Formula & Method & Cell volume V (hexagonal axes) [Å³] & Number of atoms in the cell \\
\hline
3R-RhCuO2 & r2SCAN & 141.1 & 12 \\